Compound; Space group; Method; Result
LiNbO3-type MgSiO₃; -; rSCAN; "unit cell volume (hexagonal axes) 249.5 Å³; number of atoms in the cell 30"
BaRu; P63/mmc; LAK; "unit cell volume 127.7 Å³; number of atoms in the cell 4"
Ta₅W₂C₇; R3̄m, rhombohedral; r2SCAN meta-GGA; unit cell volume (hexagonal axes, Z = 3) 457.8 Å³
Ru₂RhAl₃; P4/mmm, tetragonal; r2SCAN meta-GGA; "volume of the conventional unit cell 79.38 Å³; number of atoms in the cell 6; volume per atom 13.23 Å³"
Cu₃NbSe₃Te; R3m, rhombohedral; r2SCAN meta-GGA; "unit cell volume (hexagonal axes) 567.2 Å³; number of atoms in the cell 24; volume per atom 23.63 Å³"
Bi₄AsTe₃SeBr; Cm, monoclinic; PBE+D3(BJ); cell volume (20 atoms) 624.0 Å³
In₁₂P₆BiSb₄As; Cm, monoclinic; DFT (PBEsol); "unit cell volume 1417 Å³; number of formula units Z 2; volume per atom 29.52 Å³"
Cd₂HgTe₃; Cc, monoclinic; r2SCAN meta-GGA; cell volume V (24 atoms) 847.8 Å³
Sc₂MgIn; Cmcm, orthorhombic; r2SCAN meta-GGA; cell volume V (16 atoms) 358.9 Å³
PbSrTi₂O₆; P4/mmm, tetragonal; DFT (PBEsol); "volume of the conventional unit cell 119.2 Å³; number of atoms in the cell 10"
RbNa₂Hg₂Br₇; Imm2, orthorhombic; r2SCAN+rVV10; "conventional cell volume (Z = 2) 737.5 Å³; volume per atom 30.73 Å³"
ScZrRuIn; P4mm, tetragonal; HSE06 hybrid DFT; "cell volume 77.48 Å³; number of formula units Z 1"
K₂TeO₄; I4̄2m, tetragonal; DFT (PBEsol); "unit cell volume (Z = 2) 365.6 Å³; volume per atom 26.11 Å³"
tetragonal TlSe; I4/mcm; OFR2; "unit cell volume 448.2 Å³; number of atoms in the cell 16"
Sr₂CaPd₃Pt₆; R3̄m, rhombohedral; r2SCAN meta-GGA; "unit cell volume (hexagonal axes) 682.9 Å³; number of formula units Z 3"
CsBiO(SO₄); P1̄, triclinic; r2SCAN meta-GGA; "unit cell volume (Z = 2) 288.8 Å³; volume per atom 18.05 Å³"